Computed values

r2SCAN+rVV10 run on RbTlF2 [Pmma], 4 + 4 superlattice finished: mean interatomic distance between rubidium and its 5 nearest neighbouring atoms = 2.728 Å